| compound | space group | functional | result |
|---|---|---|---|
| C14 W2Co3Si | - | DFT-PBE | net moment per formula unit 0.00 μB |
| triclinic CuGeO3 | P-1 | r²SCAN+U | magnetic moment per formula unit 0.00 μB |
| L21 MnRh2Si | - | hybrid DFT (HSE06) | total spin moment per formula unit 5.05 μB |
| monoclinic indium sulfide In6S7 | P21/m | r²SCAN+rVV10 | total magnetic moment 0.00 μB per formula unit |
| trigonal NbBSe | P-3m1 | DFT (r2SCAN) | magnetic moment 0.00 μB/formula unit |
| tetragonal lutetium aluminum telluride LuAlTe | P4/nmm | DFT-PBEsol | magnetic moment 0.00 μB per formula unit |
| cubic ytterbium titanium oxide Yb2Ti2O7 | Fd-3m | rev-vdW-DF2 | magnetic moment 2.00 μB/formula unit |
| monoclinic PbS2O7 | C2 | r²SCANh | net moment 0.00 μB/formula unit |